DFT results

RuCuAl (P4/nmm) | DFT-r2SCAN | softest optical mode frequency at q = 0 (negative if unstable): 127.9 cm^-1
TaMn4Al3 (P4/mmm) | DFT-HSE06 (remark: doubtful) | cell volume per atom: 15.7 Å^3/atom